Simulation summary

hexagonal Y<sub>3</sub>RhGa<sub>3</sub>Ge<sub>2</sub> [#189] | r2SCAN | CIELAB lightness L* 77 | color coordinate a* 1 | color parameter b* -3 | colour coordinate C* (CIELAB) 3
NbAl10 [Fd-3m] | r2SCAN | CIELAB lightness L* 84 | color coordinate a* 0.00 | color parameter b* 0.00 | colour coordinate C* (CIELAB) 1
rhombohedral LaRhIr<sub>2</sub>Al<sub>4</sub> [#166] | r2SCAN | CIELAB lightness L* 76 | color coordinate a* -2 | color parameter b* 0.00 | colour coordinate C* (CIELAB) 2
monoclinic Pt<sub>2</sub>Ag<sub>2</sub>Au<sub>3</sub> [#12] | r2SCAN | CIELAB lightness L* 82 | color coordinate a* 0.00 | color parameter b* 4 | colour coordinate C* (CIELAB) 4
tetragonal NbNi<sub>8</sub>RhAl<sub>2</sub> [#123] | r2SCAN | CIELAB lightness L* 84 | color coordinate a* 1 | color parameter b* 5 | colour coordinate C* (CIELAB) 5
Pd3CuAl4 [R3] | r2SCAN | CIELAB lightness L* 74 | color coordinate a* 3 | color parameter b* -7 | colour coordinate C* (CIELAB) 8
CaPd5In7 [Imm2] | r2SCAN | CIELAB lightness L* 81 | color coordinate a* 3 | color parameter b* 6 | colour coordinate C* (CIELAB) 7
LaMnPt2 [R-3m] | r2SCAN | CIELAB lightness L* 76 | color coordinate a* 1 | color parameter b* 0.00 | colour coordinate C* (CIELAB) 2
orthorhombic CaRh<sub>2</sub>In<sub>3</sub> [#63] | r2SCAN | CIELAB lightness L* 75 | color coordinate a* 2 | color parameter b* 7 | colour coordinate C* (CIELAB) 7
Ca3Pd9B2Bi [P-3m1] | r2SCAN | CIELAB lightness L* 79 | color coordinate a* -2 | color parameter b* 9 | colour coordinate C* (CIELAB) 9
MgInSn2 [Cmcm] | r2SCAN | CIELAB lightness L* 90 | color coordinate a* 0.00 | color parameter b* -2 | colour coordinate C* (CIELAB) 2
tetragonal ordered LaNi<sub>2</sub>As<sub>1.5</sub>P<sub>0.5</sub> [#115] | r2SCAN | CIELAB lightness L* 73 | color coordinate a* 0.00 | color parameter b* 1 | colour coordinate C* (CIELAB) 1
La3AuN [Cmcm] | r²SCAN+rVV10 | CIELAB lightness L* 75 | color coordinate a* -2 | color parameter b* 12 | colour coordinate C* (CIELAB) 12
tetragonal Y<sub>2</sub>Pd<sub>3</sub>GaSn<sub>4</sub> [#115] | r2SCAN | CIELAB lightness L* 79 | color coordinate a* -1 | color parameter b* 1 | colour coordinate C* (CIELAB) 1
cubic Os<sub>3</sub>Sn<sub>7</sub> [#229] | r2SCAN | CIELAB lightness L* 68 | color coordinate a* 0.00 | color parameter b* -12 | colour coordinate C* (CIELAB) 12
tetragonal HfNiCu [#107] | r2SCAN | CIELAB lightness L* 74 | color coordinate a* -4 | color parameter b* 1 | colour coordinate C* (CIELAB) 4
orthorhombic Ni<sub>8</sub>AlGe<sub>2</sub> [#71] | r2SCAN | CIELAB lightness L* 82 | color coordinate a* 1 | color parameter b* 12 | colour coordinate C* (CIELAB) 12
monoclinic La<sub>5</sub>GeS<sub>5</sub> [#12] | r²SCAN+rVV10 | CIELAB lightness L* 51 | color coordinate a* 3 | color parameter b* -4 | colour coordinate C* (CIELAB) 5
monoclinic AgAu<sub>2</sub>Sn<sub>6</sub> [#12] | r2SCAN | CIELAB lightness L* 88 | color coordinate a* -1 | color parameter b* 1 | colour coordinate C* (CIELAB) 1
Ca2InGa2 [C2/m] | r2SCAN | CIELAB lightness L* 79 | color coordinate a* 1 | color parameter b* -2 | colour coordinate C* (CIELAB) 2
tetragonal ordered SrCu<sub>2</sub>Ge<sub>1.5</sub>Si<sub>0.5</sub> [#115] | r2SCAN | CIELAB lightness L* 79 | color coordinate a* -1 | color parameter b* 30 | colour coordinate C* (CIELAB) 30
rhombohedral Co<sub>2</sub>ZnC [#166] | r2SCAN | CIELAB lightness L* 75 | color coordinate a* 0.00 | color parameter b* 2 | colour coordinate C* (CIELAB) 2
hexagonal Sc<sub>3</sub>Au<sub>2</sub>Hg<sub>3</sub> [#189] | r2SCAN | CIELAB lightness L* 77 | color coordinate a* -2 | color parameter b* 10 | colour coordinate C* (CIELAB) 10
orthorhombic Y<sub>2</sub>Cu<sub>2</sub>Sn<sub>3</sub> [#63] | r2SCAN | CIELAB lightness L* 78 | color coordinate a* 1 | color parameter b* 1 | colour coordinate C* (CIELAB) 2
SrCaCuAl [R3m] | r²SCAN+rVV10 | CIELAB lightness L* 85 | color coordinate a* 1 | color parameter b* 6 | colour coordinate C* (CIELAB) 6
hexagonal DyZnGa [#194] | r2SCAN | CIELAB lightness L* 73 | color coordinate a* 6 | color parameter b* 10 | colour coordinate C* (CIELAB) 11
tetragonal W<sub>2</sub>FePt [#123] | r2SCAN | CIELAB lightness L* 82 | color coordinate a* 3 | color parameter b* 0.00 | colour coordinate C* (CIELAB) 3
Ba2Pd2Ga3 [C2/m] | r2SCAN | CIELAB lightness L* 77 | color coordinate a* -3 | color parameter b* 4 | colour coordinate C* (CIELAB) 5
tetragonal Ba<sub>2</sub>Pt<sub>4</sub>AgGe<sub>3</sub> [#115] | r2SCAN | CIELAB lightness L* 77 | color coordinate a* -5 | color parameter b* 9 | colour coordinate C* (CIELAB) 11
YPt5Si2 [Immm] | r2SCAN | CIELAB lightness L* 78 | color coordinate a* 0.00 | color parameter b* 3 | colour coordinate C* (CIELAB) 3
YZr3 [Cmcm] | r2SCAN | CIELAB lightness L* 83 | color coordinate a* 0.00 | color parameter b* 1 | colour coordinate C* (CIELAB) 1
Hf2TiInB [P4/mmm] | r2SCAN | CIELAB lightness L* 76 | color coordinate a* -3 | color parameter b* -3 | colour coordinate C* (CIELAB) 4